We ran DFT (PBEsol) on BaCa3O4 (space group Pm-3m) (on the lattice of SrCa3O4) and found that its shear modulus (Hill average) is 70.00 GPa, its Young's modulus (Hill average) is 181.4 GPa, its elastic constant C12 is 76.84 GPa, its elastic constant C44 is 52.29 GPa and its transverse speed of sound in a polycrystal is 3.894 km/s.

We ran PET-OMat-S (machine-learned potential) on Ag5Ba2Y2Zn3 (space group No. 1) and found that its shear modulus (Hill average) is 15.40 GPa, its Young's modulus (Hill average) is 41.13 GPa, its highest zone-centre vibration of the computed cell is 159.8 cm⁻¹, its energy of mixing from BaYZn4 and BaYAg4 in the Immm structure is -10.37 meV/atom, its Poisson's ratio (Hill average) is 0.336 and its longitudinal speed of sound in a polycrystal is 3.105 km/s.

We ran DFT (PBEsol) on TlSbF4 (space group C2) and found that its shear modulus (Hill average) is 5.39 GPa, its Young's modulus (Hill average) is 14.26 GPa, its Poisson's ratio (Hill average) is 0.323, its longitudinal speed of sound in a polycrystal is 1.899 km/s and its transverse speed of sound in a polycrystal is 0.972 km/s.

When ordered MoGe0.5Si1.5 (space group No. 5) is calculated with MACE-MPA-0 (machine-learned potential), the shear modulus (Hill average) is 137.7 GPa, the Young's modulus (Hill average) is 342.0 GPa, the Poisson's ratio (Hill average) is 0.242, the longitudinal speed of sound in a polycrystal is 7.643 km/s, the transverse speed of sound in a polycrystal is 4.459 km/s and the elastic Debye temperature is 611.8 K.

When Cd3Be2Se5 (space group Imm2) is calculated with PET-OMAD-S (machine-learned potential), the shear modulus (Hill average) is 23.94 GPa, the Young's modulus (Hill average) is 63.27 GPa, the Poisson's ratio (Hill average) is 0.322, the longitudinal speed of sound in a polycrystal is 4.101 km/s, the transverse speed of sound in a polycrystal is 2.103 km/s and the elastic Debye temperature is 246.5 K.

When CNNbSc (space group No. 164) (superlattice, 4/4 stacking) is calculated with PET-OMat-S (machine-learned potential), the shear modulus (Hill average) is 145.4 GPa, the Young's modulus (Hill average) is 359.7 GPa, the Poisson's ratio (Hill average) is 0.237, the longitudinal speed of sound in a polycrystal is 8.432 km/s, the transverse speed of sound in a polycrystal is 4.951 km/s and the elastic Debye temperature is 724.6 K.

We ran DFT (PBEsol) on Se4Ta (space group No. 124) and found that its shear modulus (Hill average) is 35.99 GPa, its Young's modulus (Hill average) is 89.11 GPa, its elastic constant C11 is 121.4 GPa, its elastic constant C12 is 30.88 GPa, its elastic constant C13 is 16.71 GPa and its elastic constant C33 is 138.9 GPa.

We ran PET-OMat-S (machine-learned potential) on Al3La2Zn5 (space group No. 115) and found that its shear modulus (Hill average) is 35.75 GPa, its Young's modulus (Hill average) is 91.43 GPa, its elastic constant C11 is 115.4 GPa, its elastic constant C12 is 34.08 GPa, its elastic constant C13 is 55.60 GPa and its elastic constant C33 is 98.48 GPa.

We ran PET-OMat-S (machine-learned potential) on V7Zn (space group I4/mmm) and found that its shear modulus (Hill average) is 25.55 GPa, its Young's modulus (Hill average) is 72.78 GPa, its elastic constant C11 is 202.6 GPa, its elastic constant C12 is 148.9 GPa, its elastic constant C13 is 134.8 GPa and its elastic constant C33 is 201.0 GPa.

When BaI6KRbSn (space group No. 146) is calculated with MACE-MPA-0 (machine-learned potential), the shear modulus (Hill average) is 4.34 GPa, the Young's modulus (Hill average) is 11.85 GPa, the elastic constant C11 is 21.49 GPa, the elastic constant C12 is 12.28 GPa, the elastic constant C13 is 12.47 GPa and the elastic constant C33 is 16.13 GPa.

We ran MACE-MPA-0 (machine-learned potential) on BiCuTe3 (space group No. 36) and found that its shear modulus (Hill average) is 10.95 GPa, its Young's modulus (Hill average) is 30.07 GPa, its Poisson's ratio (Hill average) is 0.373, its longitudinal speed of sound in a polycrystal is 2.862 km/s, its transverse speed of sound in a polycrystal is 1.287 km/s and its elastic Debye temperature is 134.8 K.

We ran PET-OMat-S (machine-learned potential) on C2HfNi (space group No. 129) and found that its shear modulus (Hill average) is 114.9 GPa, its Young's modulus (Hill average) is 295.0 GPa, its elastic constant C11 is 375.1 GPa, its elastic constant C12 is 170.2 GPa, its elastic constant C13 is 119.2 GPa and its elastic constant C33 is 488.0 GPa.

We ran PET-OMat-S (machine-learned potential) on BiCuS2SeSr (space group No. 63) and found that its shear modulus (Hill average) is 21.55 GPa, its Young's modulus (Hill average) is 55.65 GPa, its Poisson's ratio (Hill average) is 0.291, its longitudinal speed of sound in a polycrystal is 3.580 km/s, its transverse speed of sound in a polycrystal is 1.943 km/s and its elastic Debye temperature is 222.5 K.

We ran MACE-MPA-0 (machine-learned potential) on BaNbO8P2 (space group No. 12) and found that its shear modulus (Hill average) is 30.01 GPa, its Young's modulus (Hill average) is 77.43 GPa, its Poisson's ratio (Hill average) is 0.290, its longitudinal speed of sound in a polycrystal is 5.183 km/s, its transverse speed of sound in a polycrystal is 2.819 km/s and its elastic Debye temperature is 376.4 K.

When BaSrIn2P2 (space group P-3m1) is calculated with DFT-LDA, the shear modulus (Hill average) is 25.28 GPa, the Young's modulus (Hill average) is 65.03 GPa, the elastic constant C11 is 90.47 GPa, the elastic constant C12 is 31.55 GPa, the elastic constant C13 is 38.54 GPa and the elastic constant C33 is 62.57 GPa.

When Cd6Ga2N (space group No. 225) is calculated with PET-OMAD-S (machine-learned potential), the shear modulus (Hill average) is 18.88 GPa, the Young's modulus (Hill average) is 51.80 GPa, the elastic constant C11 is 98.27 GPa, the elastic constant C12 is 51.93 GPa, the elastic constant C44 is 16.46 GPa and the Poisson's ratio (Hill average) is 0.372.

When SnGeTe4 (space group I-4) is calculated with PET-MAD-S 1.6+D3(BJ) (machine-learned potential), the shear modulus (Hill average) is 11.78 GPa, the Young's modulus (Hill average) is 29.34 GPa, the elastic constant C11 is 28.59 GPa, the elastic constant C12 is 7.35 GPa, the elastic constant C13 is 19.47 GPa and the elastic constant C33 is 35.92 GPa.

We ran PET-OMat-S (machine-learned potential) on Sc6MnAs2 (space group P-62m) and found that its shear modulus (Hill average) is 41.62 GPa, its Young's modulus (Hill average) is 104.5 GPa, its elastic constant C11 is 123.2 GPa, its elastic constant C12 is 50.35 GPa, its elastic constant C13 is 49.39 GPa and its elastic constant C33 is 98.78 GPa.

When Mo2NbTi (space group No. 216) is calculated with PET-OMAD-S (machine-learned potential), the shear modulus (Hill average) is 45.39 GPa, the Young's modulus (Hill average) is 126.0 GPa, the elastic constant C11 is 275.9 GPa, the elastic constant C12 is 144.2 GPa, the elastic constant C44 is 35.25 GPa and the Poisson's ratio (Hill average) is 0.388.

We ran SevenNet-0 (machine-learned potential) on Ag2S2Sr (space group No. 141) and found that its shear modulus (Hill average) is 13.67 GPa, its Young's modulus (Hill average) is 36.43 GPa, its elastic constant C11 is 50.73 GPa, its elastic constant C12 is 16.58 GPa, its elastic constant C13 is 31.10 GPa and its elastic constant C33 is 91.71 GPa.

We ran PET-OMat-S (machine-learned potential) on Si3Sr2Zn (space group No. 8) and found that its shear modulus (Hill average) is 25.14 GPa, its Young's modulus (Hill average) is 62.17 GPa, its Poisson's ratio (Hill average) is 0.236, its longitudinal speed of sound in a polycrystal is 4.307 km/s, its transverse speed of sound in a polycrystal is 2.531 km/s and its elastic Debye temperature is 294.1 K.

We ran DFT (PBEsol) on cristobalite-like BO4P (at 12 GPa) and found that its shear modulus (Hill average) is 71.82 GPa, its Young's modulus (Hill average) is 175.3 GPa, its elastic constant C11 is 187.9 GPa, its elastic constant C12 is 1.10 GPa and its elastic constant C13 is 106.0 GPa.

When Mg4In4Sn (space group I4/mmm) is calculated with MACE-MPA-0 (machine-learned potential), the shear modulus (Hill average) is 8.39 GPa, the Young's modulus (Hill average) is 23.49 GPa, the elastic constant C11 is 48.32 GPa, the elastic constant C12 is 36.69 GPa, the elastic constant C13 is 32.49 GPa and the elastic constant C33 is 53.12 GPa.

When Pt7V5 (space group No. 12) is calculated with PET-OMat-S (machine-learned potential), the shear modulus (Hill average) is 106.9 GPa, the Young's modulus (Hill average) is 276.8 GPa, the Poisson's ratio (Hill average) is 0.295, the longitudinal speed of sound in a polycrystal is 4.876 km/s, the transverse speed of sound in a polycrystal is 2.630 km/s and the elastic Debye temperature is 358.4 K.

We ran PET-OMat-S (machine-learned potential) on Ti4AgSiN2 (space group P-6m2) and found that its shear modulus (Hill average) is 71.89 GPa, its Young's modulus (Hill average) is 185.9 GPa, its elastic constant C11 is 257.6 GPa, its elastic constant C12 is 95.16 GPa, its elastic constant C13 is 97.53 GPa and its elastic constant C33 is 249.7 GPa.

We ran DFT (PBEsol) on Na2NiO3 (space group C2/m) (on the lattice of Na2PdO3) and found that its shear modulus (Hill average) is 50.14 GPa, its Young's modulus (Hill average) is 121.1 GPa, its Poisson's ratio (Hill average) is 0.207, its longitudinal speed of sound in a polycrystal is 5.962 km/s and its transverse speed of sound in a polycrystal is 3.623 km/s.

When Rb4KNaLi2Te4 (space group I-42m) is calculated with PET-OMat-S (machine-learned potential), the shear modulus (Hill average) is 5.85 GPa, the Young's modulus (Hill average) is 15.56 GPa, the elastic constant C11 is 26.56 GPa, the elastic constant C12 is 8.19 GPa, the elastic constant C13 is 11.12 GPa and the elastic constant C33 is 23.24 GPa.

When Co3Ni2PtW2 (space group No. 25) (at the lattice parameters of Fe2Co3PtNi2) is calculated with MACE-MPA-0 (machine-learned potential), the shear modulus (Hill average) is 147.8 GPa, the Young's modulus (Hill average) is 383.1 GPa, the Poisson's ratio (Hill average) is 0.296, the longitudinal speed of sound in a polycrystal is 5.862 km/s, the transverse speed of sound in a polycrystal is 3.155 km/s and the elastic Debye temperature is 458.3 K.

We ran PET-OMat-S (machine-learned potential) on AgBr4HgLi (space group No. 82) and found that its shear modulus (Hill average) is 4.26 GPa, its Young's modulus (Hill average) is 11.12 GPa, its elastic constant C11 is 13.32 GPa, its elastic constant C12 is 8.53 GPa, its elastic constant C13 is 7.86 GPa and its elastic constant C33 is 11.29 GPa.

We ran MACE-MPA-0 (machine-learned potential) on CdPbSe4Sn2 (space group No. 47) and found that its shear modulus (Hill average) is 18.26 GPa, its Young's modulus (Hill average) is 48.52 GPa, its Poisson's ratio (Hill average) is 0.329, its longitudinal speed of sound in a polycrystal is 3.277 km/s, its transverse speed of sound in a polycrystal is 1.656 km/s and its elastic Debye temperature is 183.8 K.

When glaserite-type K3Mo2NaO8 (space group No. 164) is calculated with DFT (PBEsol) (remark: doubtful: two programs disagree under PBEsol), the shear modulus (Hill average) is 6.96 GPa, the Young's modulus (Hill average) is 19.29 GPa, the Poisson's ratio (Hill average) is 0.386, the longitudinal speed of sound in a polycrystal is 3.417 km/s, the transverse speed of sound in a polycrystal is 1.472 km/s and the elastic Debye temperature is 192.6 K.

When CsI6LaNa2 (space group No. 146) is calculated with DFT (PBEsol), the shear modulus (Hill average) is 3.60 GPa, the Young's modulus (Hill average) is 9.74 GPa, the elastic constant C11 is 15.87 GPa, the elastic constant C12 is 9.93 GPa and the elastic constant C13 is 7.83 GPa.